According to r2SCAN+U+rVV10, Ti₃ICl₇ in #8 has a theoretical single-layer band gap of 0.87 eV, a theoretical minimum spin-conserving direct band gap of the monolayer of 0.89 eV and a theoretical energy gap of an isolated layer including spin–orbit effects of 0.87 eV.
At the hybrid DFT (HSE06) level, PbO in #39 shows a theoretical single-layer band gap of 3.48 eV.
According to hybrid DFT (HSE06), KH₂At in #11 (remark: The exfoliation energy lies outside the usual range, so it may be wrong) has a theoretical single-layer band gap of 4.57 eV.
According to r2SCAN+rVV10, Sc(SeH)Se in #31 has a theoretical single-layer band gap of 1.19 eV and a theoretical minimum vertical band gap of the free-standing layer of 1.65 eV.